HSE06+SOC predicts that hole carriers in Sr2BaAs2 (P-3m1) has a 900 K Seebeck coefficient when doped to 1e+18 carriers per cubic centimeter of 799 μV/K, a 900 K Seebeck coefficient when doped to 1e+19 carriers per cubic centimeter of 600 μV/K, a 900 K Seebeck coefficient when doped to 1e+20 carriers per cubic centimeter of 402 μV/K and a 900 K Seebeck coefficient when doped to 1e+21 carriers per cubic centimeter of 204 μV/K.
r²SCAN+SOC predicts that hole carriers in C2H6BaN8O4 (C2/c) (remark: The holes are so heavy that they may hop rather than move in bands, which the calculation assumes) has a 900 K Seebeck coefficient when doped to 1e+18 carriers per cubic centimeter of 807 μV/K, a 900 K Seebeck coefficient when doped to 1e+19 carriers per cubic centimeter of 609 μV/K, a 900 K Seebeck coefficient when doped to 1e+20 carriers per cubic centimeter of 410 μV/K and a 900 K Seebeck coefficient when doped to 1e+21 carriers per cubic centimeter of 212 μV/K.
HSE06+SOC predicts that negative charge carriers (e⁻) in HfIn2S3 (P2_1/m) has a 900 K Seebeck coefficient when doped to 1e+18 carriers per cubic centimeter of -35 μV/K, a 900 K Seebeck coefficient when doped to 1e+19 carriers per cubic centimeter of -59 μV/K, a 900 K Seebeck coefficient when doped to 1e+20 carriers per cubic centimeter of -160 μV/K and a 900 K Seebeck coefficient when doped to 1e+21 carriers per cubic centimeter of -72 μV/K.
HSE06+SOC gives hole carriers in Bi4GeSe7 (P-3m1) a 900 K Seebeck coefficient when doped to 1e+20 carriers per cubic centimeter of 253 μV/K and a 900 K Seebeck coefficient when doped to 1e+21 carriers per cubic centimeter of 114 μV/K.
r²SCAN+SOC gives negative charge carriers (e⁻) in AuLaGe (P6_3mc) (remark: The undoped crystal's own electrons and holes change the coefficient by 10 μV/K or more up to 10²¹ per cm³ at 300 K, up to 10²¹ at 600 K and up to 10²¹ at 900 K, and the second set's often at heavier doping and lower temperature too. Those values hang on the overlap, and on giving electrons and holes the same relaxation time. r2SCAN can close a real gap) a 900 K Seebeck coefficient when doped to 1e+18 carriers per cubic centimeter of -7 μV/K, a 900 K Seebeck coefficient when doped to 1e+20 carriers per cubic centimeter of -11 μV/K and a 900 K Seebeck coefficient when doped to 1e+21 carriers per cubic centimeter of -34 μV/K.
r²SCAN+SOC gives negative charge carriers (e⁻) in AlNa3As2 (Ibam) a 900 K Seebeck coefficient when doped to 1e+18 carriers per cubic centimeter of -524 μV/K, a 900 K Seebeck coefficient when doped to 1e+19 carriers per cubic centimeter of -336 μV/K, a 900 K Seebeck coefficient when doped to 1e+20 carriers per cubic centimeter of -191 μV/K and a 900 K Seebeck coefficient when doped to 1e+21 carriers per cubic centimeter of -87 μV/K.
HSE06+SOC gives negative charge carriers (e⁻) in SnSr2O4 (P4_2/ncm) a 900 K Seebeck coefficient when doped to 1e+18 carriers per cubic centimeter of -516 μV/K, a 900 K Seebeck coefficient when doped to 1e+19 carriers per cubic centimeter of -320 μV/K and a 900 K Seebeck coefficient when doped to 1e+20 carriers per cubic centimeter of -142 μV/K.
r²SCAN+SOC gives negative charge carriers (e⁻) in SnMg2O4 (Pbam) a 900 K Seebeck coefficient when doped to 1e+18 carriers per cubic centimeter of -496 μV/K, a 900 K Seebeck coefficient when doped to 1e+19 carriers per cubic centimeter of -300 μV/K and a 900 K Seebeck coefficient when doped to 1e+20 carriers per cubic centimeter of -127 μV/K.
r²SCAN+SOC predicts that hole carriers in In3Sc2YSe6 (C2/m) (remark: The undoped crystal's own electrons and holes change the coefficient by 10 μV/K or more up to 10¹⁸ per cm³ at 600 K and up to 10¹⁹ at 900 K, and the second set's often at heavier doping and lower temperature too. Those values hang on the gap, and on giving electrons and holes the same relaxation time. r2SCAN usually makes a gap too narrow) has a 900 K Seebeck coefficient when doped to 1e+18 carriers per cubic centimeter of 180 μV/K, a 900 K Seebeck coefficient when doped to 1e+19 carriers per cubic centimeter of 214 μV/K and a 900 K Seebeck coefficient when doped to 1e+20 carriers per cubic centimeter of 109 μV/K.
HSE06+SOC gives holes in CaAl2Ge2O8 (P-3) (remark: The holes are so heavy that they may hop rather than move in bands, which the calculation assumes) a 900 K Seebeck coefficient when doped to 1e+18 carriers per cubic centimeter of 861 μV/K, a 900 K Seebeck coefficient when doped to 1e+19 carriers per cubic centimeter of 662 μV/K, a 900 K Seebeck coefficient when doped to 1e+20 carriers per cubic centimeter of 464 μV/K and a 900 K Seebeck coefficient when doped to 1e+21 carriers per cubic centimeter of 267 μV/K.
HSE06+SOC predicts that negative charge carriers (e⁻) in RhLaCa3O6 (R-3c) has a 900 K Seebeck coefficient when doped to 1e+18 carriers per cubic centimeter of -848 μV/K, a 900 K Seebeck coefficient when doped to 1e+19 carriers per cubic centimeter of -650 μV/K, a 900 K Seebeck coefficient when doped to 1e+20 carriers per cubic centimeter of -451 μV/K and a 900 K Seebeck coefficient when doped to 1e+21 carriers per cubic centimeter of -251 μV/K.
HSE predicts that negative charge carriers (e⁻) in InDy3C (Pm-3m) has a 900 K Seebeck coefficient when doped to 1e+18 carriers per cubic centimeter of -17 μV/K, a 900 K Seebeck coefficient when doped to 1e+19 carriers per cubic centimeter of -19 μV/K, a 900 K Seebeck coefficient when doped to 1e+20 carriers per cubic centimeter of -38 μV/K and a 900 K Seebeck coefficient when doped to 1e+21 carriers per cubic centimeter of -76 μV/K.